First-principles data

crystal & symmetry & system & theory & result \\
\hline
CdS0.5Se0.5 & P63mc & random alloy & DFT-HSE06 & calculated energy gap including spin-orbit interaction 1.77 eV; calculated bowing constant of the band gap 0.23 eV; band gap bowing with SOC 0.31 eV \\
ScRuRhAl & F-43m & - & DFT-r2SCAN & average Bader volume per Sc atom 9.2 Å3; average Bader volume per Ru atom 21.6 Å3; average Bader volume per Rh atom 21.2 Å3; average Bader volume per Al atom 7.0 Å3 \\
Zn₃Pt₂Y & P6/mmm & - & DFT-r2SCAN & interband ε_2 at 3 eV 6.6; interband ε_2 at 5 eV 9.1 \\
Sr2Au3InGe4 & P-4m2 & - & DFT-r2SCAN & single-crystal elastic constant C11 103 GPa; single-crystal elastic constant C12 50.7 GPa; single-crystal elastic constant C13 63.6 GPa; single-crystal elastic constant C33 117 GPa; single-crystal elastic constant C66 26.1 GPa \\